DFT results

| Formula | Space group | Method | Result |
|---|---|---|---|
| Cu₈Au₂Ga | P1̄, triclinic | r2SCAN | volume of the unit cell 142.0 Å³; number of formula units Z 1 |
| UCoP2 | P4/nmm | PBEsol | volume of the unit cell (8 atoms) 120.8 Å³ |